First-principles data

Calculations on NiKO2 [I-42d, No. 122] with r2SCAN+U yield a density ρ of 3.63 g/cc.
Calculations on HfMoC2 [R-3m] with DFT-r2SCAN yield a density ρ of 10.98 g/cc, an E_hull (compound itself excluded from the hull) of 96 meV per atom and a total DOS at the Fermi energy of 0.30 per eV per atom.
Calculations on LiTaS3 [C2/m] with DFT-r2SCAN yield a density ρ of 4.63 g/cc, an E_hull (compound itself excluded from the hull) of 14 meV per atom and an E_coh per atom of 4.90 eV atom⁻¹.
With DFT-r2SCAN, we obtain for YPS [Pnma, No. 62] a density ρ of 4.20 g/cc, an E_hull (compound itself excluded from the hull) of -41 meV per atom and an E_coh per atom of 5.29 eV atom⁻¹.
When MnP2O6 (amorphous) is measured, the density is 2.92 g/cm³ (melt-quenched glass). With r2SCAN+rVV10, we obtain for MnP2O6 [C2, No. 5] a density ρ of 2.97 g/cc, an E_hull (compound itself excluded from the hull) of 48 meV per atom and an E_coh per atom of 5.37 eV atom⁻¹.
Calculations on A15 RhV3 with DFT-PBE yield a density ρ of 7.80 g/cc, an E_coh per atom of 5.80 eV atom⁻¹ and a total DOS at the Fermi energy of 0.62 per eV per atom.
With r2SCAN+rVV10, we obtain for MnLi2TeO6 [P-31c, No. 163] a density ρ of 4.80 g/cc, an E_hull (compound itself excluded from the hull) of -36 meV per atom and an E_coh per atom of 4.50 eV atom⁻¹.
With DFT-r2SCAN, we obtain for Ti4GeSiN2 [P-6m2, No. 187] a density ρ of 5.30 g/cc, an E_hull (compound itself excluded from the hull) of 48 meV per atom and a total DOS at the Fermi energy of 0.42 per eV per atom.
With DFT-r2SCAN, we obtain for ThB2C2 [P4/mbm, No. 127] a density ρ of 8.28 g/cc, an E_hull (compound itself excluded from the hull) of 21 meV per atom, an E_coh per atom of 7.16 eV atom⁻¹ and a total DOS at the Fermi energy of 0.22 per eV per atom.
Calculations on EuVHO2 [P4/mmm] with DFT-r2SCAN yield a density ρ of 7.07 g/cc, an E_hull (compound itself excluded from the hull) of -13 meV per atom, an E_coh per atom of 5.26 eV atom⁻¹ and a total DOS at the Fermi energy of 0.46 per eV per atom.
With r2SCAN+rVV10, we obtain for SrBaP2Se6 [P21, No. 4] a density ρ of 4.55 g/cc, an E_hull (compound itself excluded from the hull) of 3 meV per atom and an E_coh per atom of 3.92 eV atom⁻¹.
With r2SCAN+U, we obtain for GaNiCu2O6 [R3, No. 146] a density ρ of 6.19 g/cc and a total DOS at the Fermi energy of 0.299 per eV per atom.
With DFT-r2SCAN, we obtain for SmRhO3 [Pnma] a density ρ of 8.44 g/cc and an E_hull (compound itself excluded from the hull) of -64 meV per atom.
When CoSi (B20, P213) is measured, the density is 6.5 g/cm³. With DFT-r2SCAN, we obtain for CoSi [Pnma, No. 62] a density ρ of 6.29 g/cc and an E_coh per atom of 5.12 eV atom⁻¹.
With DFT-PBE, we obtain for ZrGeO4 [P2/c, No. 13] a density ρ of 4.963 g/cc, an average nearest-neighbor distance of 1.932 Å, a unit cell dimension a of 5.477 Å, a lattice parameter b of 5.502 Å, a c-axis lattice parameter of 5.734 Å and a cell angle beta (conventional cell) of 118.1 °.
Calculations on ScNbPt2Sn2 [I-42d] with DFT-r2SCAN yield a density ρ of 10.19 g/cc, an E_hull (compound itself excluded from the hull) of -112 meV per atom and an E_coh per atom of 5.68 eV atom⁻¹.
Calculations on Mn2NiRbO6 [Cm, No. 8] with DFT-r2SCAN yield a density ρ of 4.10 g/cc and an E_coh per atom of 4.73 eV atom⁻¹.
Calculations on Ga5Ca3Sr2Si5 [P-6m2, No. 187] with r2SCAN+rVV10 yield a density ρ of 3.92 g/cc, an E_hull (compound itself excluded from the hull) of 1 meV per atom, an E_coh per atom of 3.87 eV atom⁻¹ and a total DOS at the Fermi energy of 0.39 per eV per atom.
Calculations on Mn3Fe2O2F8 [P-421m] with DFT-r2SCAN yield a density ρ of 4.27 g/cc, an E_hull (compound itself excluded from the hull) of 23 meV per atom and an E_coh per atom of 4.67 eV atom⁻¹.
When K2Mn3S4 (orthorhombic) is measured, the density is 2.83 g/cm³ (single crystal, X-ray). Calculations on K2Mn3S4 [C222] with DFT-r2SCAN yield a density ρ of 2.95 g/cc, an E_hull (compound itself excluded from the hull) of 14 meV per atom and an E_coh per atom of 3.87 eV atom⁻¹.
With r2SCAN+rVV10, we obtain for AlRbSi [P63/mmc, No. 194] a density ρ of 2.59 g/cc and an E_coh per atom of 3.21 eV atom⁻¹.
Calculations on MoV2O6 [P42/mnm, No. 136] with DFT-r2SCAN yield a density ρ of 5.26 g/cc, an E_hull (compound itself excluded from the hull) of 2 meV per atom, an E_coh per atom of 6.01 eV atom⁻¹ and a total DOS at the Fermi energy of 0.39 per eV per atom.
With DFT-r2SCAN, we obtain for Hf2Fe3Zn [P63/mmc] a density ρ of 11.14 g/cc, an E_hull (compound itself excluded from the hull) of 59 meV per atom, an E_coh per atom of 4.90 eV atom⁻¹ and a total DOS at the Fermi energy of 0.53 per eV per atom.
Calculations on RbAsCl4 [P-1, No. 2] with r2SCAN+rVV10 yield a density ρ of 2.81 g/cc and an E_coh per atom of 2.86 eV atom⁻¹.